{"compound": "C13H12Cl2N2OZn", "space_group": "P-1, No. 2", "system": "at p = 2 GPa", "method": "PBEsol+D3(BJ)", "theoretical bandgap energy [eV]": 2.16}
{"compound": "CuAuCa2", "space_group": "P4/mmm, No. 123", "method": "MACE-MPA-0 (machine-learned potential)", "elastic constant C44 [GPa]": 23.13, "Hill-averaged Poisson ratio": 0.275, "longitudinal sound velocity v_l (polycrystalline) [km s⁻¹]": 3.454, "shear sound speed (polycrystalline) [km s⁻¹]": 1.926, "Debye temperature from elastic constants [K]": 223.0}
{"compound": "HoTb2Rb3Te6", "space_group": "C2/m, No. 12", "method": "r2SCAN+rVV10", "shortest Ho–Te bond length [Å]": 3.08, "shortest Tb–Te bond length [Å]": 3.10, "shortest Rb–Te bond length [Å]": 3.60}
{"compound": "VPtO4", "space_group": "I41md, No. 109", "system": "temperature: 300, mass of: Pt, mass: 50.9", "method": "Boltzmann equation in r2SCAN+U, with Pt's mass set to 50.9", "remark": "without scattering by spins", "b-axis κ_L at 300 K (r2SCAN+U, phonon BTE, one element's mass altered) [W/m·K]": 20.83, "lattice thermal conductivity along the c axis at 300 K (BTE, r2SCAN+U, one element's mass altered) [W/m·K]": 32.86}
{"compound": "BaCoGa2", "space_group": "Cmcm", "method": "r²SCAN", "average QTAIM atomic volume of Ba [Å³]": 28.4, "average QTAIM atomic volume of Co [Å³]": 17.0, "average QTAIM atomic volume of Ga [Å³]": 22.7}
{"compound": "Sr2Ca2Au", "space_group": "C2/m", "method": "r²SCAN", "remark": "elastically unstable", "volumetric mass density [g/cm3]": 3.63}
{"compound": "MgLi4Ge2Se7", "space_group": "Cc, No. 9", "method": "r²SCAN", "total magnetic moment per atom [μB/atom]": 0.00}
{"compound": "VTi2AlO6", "space_group": "P1, No. 1", "method": "r2SCAN+U", "avg. on-site spring constant k of Al [N/m]": 284, "avg. on-site spring constant k of Ti [N/m]": 287, "avg. on-site spring constant k of V [N/m]": 240, "avg. on-site spring constant k of O [N/m]": 212}